Calculated properties

When Al₃Ni₂MgLi (I4mm) is calculated with r²SCAN, the unit cell volume (Z = 2) is 198.7 Å³ and the volume per atom is 14.19 Å³. We ran vdW-DF3-opt2 on CdNa₂Ge₂S₆ (Cc) and found that its unit cell volume (44 atoms) is 1050 Å³. When Sn₄In₄Cu₃Ni₈ (Amm2) is calculated with r²SCAN, the unit cell volume is 598.1 Å³, the number of atoms in the cell is 38 and the volume per atom is 15.74 Å³. We ran PBEsol on Ag₅Pd₅EuK (Cmm2) and found that its unit cell volume (Z = 2) is 460.5 Å³. When K4BeAsP (R3m) is calculated with PET-OMat-S (machine-learned potential), the unit cell volume (hexagonal axes, Z = 3) is 712.6 Å³. When ZrSi₂CGe₂ (Imm2) is calculated with r²SCAN, the unit cell volume (12 atoms) is 224.6 Å³. We ran r²SCAN on ZnGeAs₂ (R3m) and found that its unit cell volume (hexagonal axes, 12 atoms) is 273.4 Å³. When Al₃CuIr₃ (Cm) is calculated with MACE-MPA-0 (machine-learned potential), the unit cell volume (14 atoms) is 199.4 Å³. When LiTcAl2 (Fm-3m) is calculated with r²SCAN, the unit cell volume (Z = 4) is 221.1 Å³. When ordered Mo₀.₅W₀.₅Se₁.₇₅S₀.₂₅ (Cm) is calculated with PET-MAD-S 1.6+D3(BJ) (machine-learned potential), the unit cell volume (24 atoms) is 490.0 Å³ and the volume per atom is 20.42 Å³. When HfS₂ (Fd-3m) is calculated with PBE, the unit cell volume is 1118 Å³ and the number of atoms in the cell is 48. We ran r²SCAN on Al₂LaKSi₂ (P-3m1) and found that its unit cell volume (6 atoms) is 154.4 Å³. We ran r²SCAN on OsY₃ (Pnma) and found that its unit cell volume (Z = 4) is 430.2 Å³. When A15 Nb₃Si is calculated with PBE, the unit cell volume is 133.6 Å³ and the number of formula units Z is 2. When Li₃SeS₂ (P4/mmm) is calculated with PBE, the unit cell volume (Z = 1) is 95.53 Å³. We ran HSE06 on ThB₄O₈ (C2/c) and found that its unit cell volume is 448.8 Å³ and its number of formula units Z is 4. We ran r²SCAN on In₂GaAlP₃Bi (Cm) and found that its unit cell volume is 409.4 Å³ and its number of atoms in the cell is 16. When IrTeO₆ (R-3) is calculated with r²SCAN, the unit cell volume (hexagonal axes) is 271.0 Å³ and the number of formula units Z is 3. When MnP-type NiSi (Pnma) is calculated with r²SCAN, the unit cell volume is 95.14 Å³, the number of formula units Z is 4 and the volume per atom is 11.89 Å³. We ran r²SCAN on Al₆Pd₂Ni₂Ca (Amm2) and found that its unit cell volume (Z = 2) is 344.3 Å³. When PdLaAs (P-6m2) is calculated with SOGGA, the unit cell volume is 64.46 Å³, the number of formula units Z is 1 and the volume per atom is 21.49 Å³. When Pt₂Ta₂SiGe (Pm) is calculated with r²SCAN, the unit cell volume is 94.80 Å³, the number of formula units Z is 1 and the volume per atom is 15.80 Å³. When Mn2SeS (R-3m) is calculated with PBE, the unit cell volume (hexagonal axes) is 217.8 Å³ and the number of atoms in the cell is 12. When Na4Li7Cu3SnTe9 (C2221) is calculated with HSEsol, the unit cell volume (96 atoms) is 2329 Å³ and the volume per atom is 24.26 Å³.